crystal, space group, system, functional, remark, result
amorphous Sb12Ge7Se81, -, -, r2SCAN+rVV10, a learned potential made the glass, vibrational entropy S_vib at 300 K 5.28 k_B per atom; zero point energy EZP 24.4 meV atom⁻¹
VO(SeO3)·H2O, P-1, -, r2SCAN+U+rVV10, -, vibrational entropy at 50 K 9.9 J/(mol K); vibrational entropy at 100 K 37.8 J/(mol K); vibrational entropy at 200 K 99.9 J/(mol K); vibrational entropy at 298 K 152.1 J/(mol K); vibrational entropy at 600 K 270.0 J/(mol K); vibrational entropy at 1000 K 368.1 J/(mol K)
V3S2Te4, P3m1, at the lattice parameters of Nb3S2Te4, PBEsol+DMFT, -, electronic specific-heat coefficient γ 50.256 mJ/(mol K²)
LaMgCoAl2, P4/mmm, -, r²SCAN, -, energy above the convex hull 109 meV atom⁻¹; E_coh per atom 3.83 eV per atom; density of states at the Fermi energy 0.18 per eV per atom; unrenormalized Sommerfeld coefficient γ0 2.10 mJ/(mol K²); calculated density 4.57 g/cc
AcRuGeN, P4/nmm, -, r²SCAN, -, energy above the convex hull 0.0 meV atom⁻¹; E_coh per atom 5.49 eV per atom; density of states at the Fermi energy 0.26 per eV per atom; unrenormalized Sommerfeld coefficient γ0 2.48 mJ/(mol K²); calculated density 9.36 g/cc; DFT+SOC formation energy -0.870 eV per atom
Y2Pd3AgGe4, P-4m2, -, r²SCAN, -, energy above the convex hull 54 meV atom⁻¹; E_coh per atom 4.58 eV per atom; density of states at the Fermi energy 0.38 per eV per atom; unrenormalized Sommerfeld coefficient γ0 9.0 mJ/(mol K²); calculated density 7.97 g/cc
TiMoCo6, Pmm2, -, PBEsol+DMFT, -, electronic specific-heat coefficient γ 67.192 mJ/(mol K²)
damiaoite (PtIn2), -, -, GGA-PBEsol, -, average linear CTE at 300 K 11.14 ×10⁻⁶ K⁻¹; heat-capacity-weighted average of the mode Grüneisen parameters at 300 K 1.942; heat capacity at constant pressure (300 K) 75.18 J/(mol K); S(298.15 K) 128.40 J/(mol K)
amorphous Si59Sr24B17 oxynitride with 54% N, -, -, r2SCAN+rVV10, a learned potential made the glass, vibrational entropy S_vib at 300 K 1.78 k_B per atom; zero point energy EZP 101 meV atom⁻¹
Ti3NbZn2, P4/mmm, -, r²SCAN, -, energy above the convex hull 32 meV atom⁻¹; E_coh per atom 4.05 eV per atom; density of states at the Fermi energy 0.63 per eV per atom; unrenormalized Sommerfeld coefficient γ0 9.00 mJ/(mol K²); calculated density 6.24 g/cc
Ca3AgIn, Cmcm, -, r²SCAN, -, energy above the convex hull 60 meV atom⁻¹; E_coh per atom 2.65 eV per atom; density of states at the Fermi energy 0.66 per eV per atom; unrenormalized Sommerfeld coefficient γ0 7.80 mJ/(mol K²); calculated density 3.79 g/cc
ZnScO, P-3, -, "PET-OMat, harmonic, on a structure that the potential relaxed and DFT didn't", -, "MLIP ratio of the top to the bottom of the first phonon gap (1 if gapless) 1; zero-point energy from a machine-learned potential 47.0 meV atom⁻¹; S_vib (298 K, MLIP) 80.7 J/(mol K)"
YZnSi, I41md, -, r²SCAN, -, energy above the convex hull 14 meV atom⁻¹; E_coh per atom 4.13 eV per atom; density of states at the Fermi energy 0.38 per eV per atom; unrenormalized Sommerfeld coefficient γ0 2.70 mJ/(mol K²); calculated density 5.15 g/cc
a-AlTaHfLaOx (Al:Ta:Hf:La = 81:7:6:6), -, -, r2SCAN+rVV10, a learned potential made the glass, vibrational entropy S_vib at 300 K 1.79 k_B per atom; zero point energy EZP 85.6 meV atom⁻¹
MgZn3O4, Pmn21, -, r²SCAN, -, "CV,m at 50 K 26.4 J/(mol K); CV,m at 100 K 64.8 J/(mol K); CV,m at 200 K 123.2 J/(mol K); CV,m at 298 K 156.0 J/(mol K); CV,m at 600 K 186.4 J/(mol K); CV,m at 1000 K 194.4 J/(mol K)"
MnCoZn2, I4/mmm, -, r²SCAN, -, energy above the convex hull 0.0 meV atom⁻¹; E_coh per atom 2.86 eV per atom; density of states at the Fermi energy 0.28 per eV per atom; unrenormalized Sommerfeld coefficient γ0 2.68 mJ/(mol K²); calculated density 7.96 g/cc
Ba7Ca8SnO16, Pmn21, -, "r2SCAN, harmonic, at constant volume", -, r²SCAN-calculated harmonic lattice heat capacity Cv at 298 K 701 J/(mol K)
AuSn2 with Ni on 4 of 8 Au sites and Pb on 8 of 16 Sn sites, -, -, r²SCAN, it fails the test of stability, relative volume of formation -1.69 %; formation enthalpy ΔHf -0.0778 eV/atom; energy above the convex hull of competing phases 0.078 eV/atom
RhCu2Al4, I4/mmm, -, PBEsol+DMFT, -, electronic specific-heat coefficient γ 4.725 mJ/(mol K²)
Cr2FeAl, Pmmm, -, PBEsol+DMFT, -, electronic specific-heat coefficient γ 16.872 mJ/(mol K²)
Sr3Ta2MoO9, P-3m1, -, r2SCAN+U, -, energy above the convex hull 84 meV atom⁻¹; density of states at the Fermi energy 0.12 per eV per atom; unrenormalized Sommerfeld coefficient γ0 4.3 mJ/(mol K²); calculated density 7.24 g/cc; DFT+SOC formation energy -3.117 eV per atom
Ba2N2I, C2/c, -, r2SCAN+rVV10, -, energy above the convex hull 0.0 meV atom⁻¹; E_coh per atom 4.35 eV per atom; density of states at the Fermi energy 0.34 per eV per atom; unrenormalized Sommerfeld coefficient γ0 3.95 mJ/(mol K²); calculated density 5.34 g/cc; DFT+SOC formation energy -1.245 eV per atom
"a-Ge–Si–Se (31 at.% Ge, 35 at.% Si and 34 at.% Se)", -, -, r2SCAN+rVV10, a learned potential made the glass, vibrational entropy S_vib at 300 K 3.81 k_B per atom; zero point energy EZP 39.9 meV atom⁻¹
ReMoSe4, Cmm2, -, PBEsol+DMFT, -, electronic specific-heat coefficient γ 6.828 mJ/(mol K²)